Calculations on Mn2CsP2 [I4/mmm] with PBEsol yield a unit cell volume of 203.2 Å³ and a number of atoms in the cell of 10.
With HSE06, we obtain for antifluorite Na2S a conventional cell volume of 277.2 Å³ and a number of formula units Z of 4.
Calculations on Zn4CdTe5 [R3m] with HSE06+D3 yield a cell volume (hexagonal axes) of 861.6 Å³ and a number of formula units Z of 3.
With r²SCAN, we obtain for LaPd2Ga2 [I4/mmm] a volume of the unit cell (10 atoms) of 197.1 Å³.
With LDA, we obtain for Ag2ScF5 [Immm] a conventional cell volume of 214.5 Å³ and a number of atoms in the cell of 16.
Calculations on rock-salt NbC [Fm-3m] with LDA yield a volume of the conventional unit cell (8 atoms) of 86.12 Å³.
With r2SCAN+U, we obtain for NiGeRuO5 [Cc] a volume of the conventional unit cell of 325.8 Å³ and a number of formula units Z of 4.
With r2SCAN+U, we obtain for FePO3F [Cmc2_1] a unit cell volume (Z = 4) of 286.6 Å³ and a volume per atom of 11.94 Å³.